DFT results

We ran r2SCAN+U on CaLaFeSbO$_{6}$ (P1) and found that its volume per atom is 12.7 Å3/atom. We ran DFT (r2SCAN) on CrIr2Zn (P4/mmm) and found that its volume per atom is 13.3 Å3/atom. We ran LAK on PdIn (Pm-3m) and found that its volume per atom is 18.7 Å3/atom. We ran MACE-MPA-0 (machine-learned potential) on Hf$_{2}$FePb (Cmcm) and found that its volume per atom is 19.7 Å3/atom. When Ir$_{4}$Cu$_{3}$Pd (C222) is calculated with PET-OMat-S (machine-learned potential), the volume per atom is 13.7 Å3/atom. When CoPtSi (F-43m) is calculated with revTPSS, the volume per atom is 13.5 Å3/atom. We ran r2SCAN+rVV10 on Ba2Pd4AuBi3 (P-4m2) and found that its volume per atom is 25.0 Å3/atom. When Ti$_{3}$Cu$_{4}$Ga$_{2}$ (P$\bar{6}$2m) is calculated with MACE-MPA-0 (machine-learned potential), the volume per atom is 14.6 Å3/atom.